{"formula": "aragonite CaCO3", "sg": "Pnma", "xc": "PBE", "formation energy [eV per atom]": -2.25, "observed": "formation enthalpy = -1207.1 kJ/mol (aragonite)"}
{"formula": "Sc₃HfN₄", "sg": "Cmmm, no. 65", "xc": "r2SCAN", "formation energy [eV per atom]": -2.18}
{"formula": "Li5VO4F", "sg": "Cc", "xc": "r2SCAN+U", "electron mass (at 24° from a) [m_e]": 3.0, "electron mass (along [101]) [m_e]": 8.5, "electron mass (along b) [m_e]": 21}
{"formula": "Hf3Pd2Al7", "sg": "R-3m", "xc": "r2SCAN", "interband ε2 (0.5 eV)": 46, "interband ε2 (0.75 eV)": 34, "interband ε2 (1 eV)": 24, "interband ε2 (1.25 eV)": 25, "interband ε2 (1.5 eV)": 28, "interband ε2 (2 eV)": 26}
{"formula": "CdLaAu2Zn2", "sg": "P-3m1", "case": "+1.5% uniaxial strain along [11-20]", "xc": "SevenNet-0 (machine-learned potential)", "energy relative to the unstrained cell [meV/atom]": 0.772, "uniaxial stress, positive in tension [GPa]": 0.781}
{"formula": "Y₂CS", "sg": "R3̄m, no. 166", "xc": "r2SCAN", "net magnetic moment [μB per atom]": 0.00}
{"formula": "CaB₄S₇", "sg": "Pmn2₁, no. 31", "case": "B monovacancy (V_{B}), 4b (0.25, 0.17, 0.39)", "xc": "r2SCAN with HSE06 band edges", "remark": "further charges may be stable", "transition level above valence band (-1/-2) [eV]": 1.71, "transition level below conduction band (-1/-2) [eV]": 2.07, "transition level above valence band (-2/-3) [eV]": 1.87, "transition level below conduction band (-2/-3) [eV]": 1.90}
{"formula": "ScIn(BO₃)₂", "sg": "R3̄, no. 148", "xc": "GW (G0W0 from r2SCAN)", "theoretical band gap [eV]": 6.80}
{"formula": "In₂Ga₃P₃S₃", "sg": "Pmm2, no. 25", "xc": "HSE06", "theoretical band gap [eV]": 2.16}
{"formula": "P21/m V2O5(001) on F-43m SiC(111)B", "xc": "r2SCAN+rVV10", "shortest distance across [Å]": 1.39}
{"formula": "BaTa₂O₆", "sg": "P3̄1m, no. 162", "case": "W at the Ta position (W_{Ta})", "xc": "DD-RSH-CAM", "transition level above valence band (-2/-3) [eV]": 7.36}
{"formula": "C₆H₁₄Cl₃N₂NaO₈", "sg": "P1̄, no. 2", "xc": "r2SCAN+rVV10", "hole mass (along a) [m_e]": 1.8, "hole mass (at 2° from b) [m_e]": 17}
{"formula": "AgInGeS₄", "sg": "I4̄, no. 82", "xc": "r2SCAN+rVV10 shifted to the HSE06 gap", "refractive index at long wavelengths": 2.39, "electronic permittivity": 5.72, "refractive index at 589 nm": 2.54, "birefringence at long wavelengths": 0.061, "birefringence at 589 nm": 0.065, "Abbe number": 11}
{"formula": "tetragonal MnIr(112)/tetragonal WSi₂(001) stack", "xc": "r2SCAN+rVV10", "work of separation [J/m²]": 4.54, "shortest distance across [Å]": 2.30, "contact potential [eV]": -0.27}
{"formula": "Eu₂FeH₆", "sg": "Fm3̄m, no. 225", "case": "300 K", "xc": "r2SCAN", "frequency below which heat is carried in 100 nm grains (50%) [cm-1]": 65, "frequency below which heat is carried in 100 nm grains (90%) [cm-1]": 105}
{"formula": "CsHPO₃F", "sg": "P1̄, no. 2", "xc": "r2SCAN", "electrons per atom (filled shells, O 2p)": 5.0, "band centre from the valence band top (filled shells, O 2p) [eV]": -2.29, "electrons per atom (filled shells, F 2p)": 5.6, "band centre from the valence band top (filled shells, F 2p) [eV]": -4.83}